Simulation summary

Compound  Space group  Case  Method  Remark  Result
Ag2InAsSe4  No. 1  -  r²SCAN+rVV10 shifted to the HSE06 gap  -  computed onset–gap separation (E_onset − E_gap) 0.31 eV; energy at which direct absorption first reaches 10 per micrometre 1.54 eV; α at 589 nm (direct transitions only) 21 per μm; ideal solar cell efficiency for a 0.5 μm thick absorber with direct absorption only 19.3 %
L21 FeCo2Ga  -  external pressure of 6 GPa  optB86b-vdW+SOC  -  density of states within about 0.2 eV of the Fermi energy 0.338 states/eV per atom; largest atomic spin magnetic moment 2.694 Bohr magnetons; maximum absolute m_orb over all atomic sites 0.051 Bohr magnetons
Fr3MoF8  No. 121  -  r²SCAN+U  -  electron effective mass 3.90 m0
BaB4S7  No. 31  -  HSE06  -  computed band gap 3.78 eV
GdGaO3 (110) covered by TiSb2 (112)  -  -  r²SCAN+rVV10 with HSE06 band edges  this method failed a lab check: a barrier's change between two metals on one substrate; 4f levels left out  n-type Schottky barrier height 1.83 eV; p-type Schottky barrier height 3.99 eV
C14H20CuN4O12Zn  P-1  -  r²SCAN+rVV10  -  G-modulus 7.2 GPa; elastic modulus 19.7 GPa; Poisson's ratio ν 0.36; density 2.02 g cm⁻³; bulk modulus of elasticity 21.3 GPa; universal elastic anisotropy index 4.6
CuPt-type InGaP2  -  -  r²SCAN  -  elastic constant C11 137 GPa; elastic constant C12 45.3 GPa; elastic constant C13 39.5 GPa; elastic constant C33 157 GPa; elastic constant C44 38.1 GPa; elastic constant C14 -12.1 GPa
NbFe2B  No. 63  -  r²SCAN  -  ħω_p 2.21 eV; root-mean-square Fermi velocity 1.81 ×10⁵ m/s; product of resistivity and mean free path 19.6 ×10⁻¹⁶ Ω m²; smallest principal plasma frequency 1.52 eV; largest intraband plasma frequency 2.76 eV; ρλ product along the best axis 12.5 ×10⁻¹⁶ Ω m²
CsBa2Bi2O7  I4/mmm  -  Meep, on r²SCAN  -  365 nm extinction ratio as a wire-grid polarizer 5.2 dB; WGP transmittance at 365 nm 79 %
Li3Lu(BO3)2  No. 14  -  HSE06  -  computed smallest direct band-gap energy Eg,dir 6.88 eV; computed fundamental gap including spin–orbit effects 6.53 eV
MnRu2Sb  Fm-3m  -  r²SCAN  without LO-TO splitting  highest Γ-point phonon frequency 232 cm⁻¹
Ti4WIn3  No. 123  -  r²SCAN  -  formation energy per atom -0.20 eV/atom
Ti3MnRu2  No. 123  -  r²SCAN  -  computed band gap 0.00 eV
HgIn4P4Se  No. 160  -  r²SCAN  without LO-TO splitting  highest Γ-point phonon frequency 328 cm⁻¹
CsPuBr2Cl6  No. 2  -  r²SCAN+rVV10  -  dNN(Br–Br) 2.34 Å; Pu–Cl nearest-neighbor distance 2.48 Å; Cs–Cl nearest-neighbor distance 3.58 Å
triclinic La2W2O9  -  Cl-on-O substitution, Wyckoff site 2i, x = 0.23, y = 0.82, z = 0.09  r²SCAN with HSE06 band edges  further charges may be stable  ZPL (h⁺ capture at q = 0) 3.57 eV; lattice relaxation energy for hole capture by the 0 charge state 0.83 eV; average vibrational quantum for hole capture by a center of charge 0 75 meV; HR factor S, lower limit (h⁺ capture, charge state 0) 11.1; classical NMP hole-capture barrier (initial charge state 0) 2.27 eV; peak emission energy Eem for hole capture at charge 0 (if radiative) 2.74 eV
Fe2CrAl  No. 225  (1 1 0) facet  RPBE  -  energy of hydrogen adsorption with the revised Perdew–Burke–Ernzerhof (RPBE) functional -0.66 eV; ΔE_ads(CH3) at the RPBE level 0.45 eV; H adsorption energy minus CH3 adsorption energy (RPBE) -1.11 eV
K3Al2As3  P21/m  -  r²SCAN+rVV10  -  centroid of the occupied As 4p PDOS (E_VBM = 0) -1.81 eV
Mg4Zr4Pd3Pt5  No. 8  -  SevenNet-l3i5 (machine-learned potential)  -  bulk elastic modulus 126 GPa
AgSH  Aem2  -  r²SCAN+rVV10  -  computed smallest direct band-gap energy Eg,dir 2.14 eV
Pd2Pt3Zn  No. 70  -  r²SCAN  -  magnitude of the Zn quadrupole coupling constant 2.82 MHz; maximum zinc nuclear quadrupole resonance (NQR) frequency 0.824 MHz
CaCdI4  C2/m  sheet, 2 layers  r²SCAN+D3(BJ)  -  cleavage energy Ecl 0.19 J/m2
Al3O3N  No. 62  (1 1 0) facet, top layer a half layer of Al, then Al2O3N and Al, from the bulk band edges  r²SCAN  -  surface ionization energy 5.67 eV
CaPtGeSi2  I4mm  As substituting for Ge, 1 in 9  PBEsol  -  substitutional energy -0.06 eV